{"compound": "rhombohedral Bi3Se4(0001)/1:2 ordered perovskite barium magnesium niobate (0001) junction", "method": "r²SCAN+rVV10", "minimum interfacial distance [Å]": 2.68, "interface dipole [eV]": 0.67}